First-principles data

The neutral Na vacancy (V_Na) in Na2PaBr6 (P4_2/mnm, tetragonal) (at the Na-rich extreme) was studied in r²SCAN+rVV10, where its defect formation energy without geometry optimisation equals 2.74 eV and its change in total magnetic moment equals -1 Bohr magnetons.
Cr on the Sb site (Cr_Sb) in Sb8Se9S3 (P-1, triclinic) was studied in r²SCAN+rVV10, against HSE06's band edges, where its acceptor level above the VBM equals 1.17 eV and its deepest defect transition level, from the nearer of the VBM and CBM equals 0.32 eV.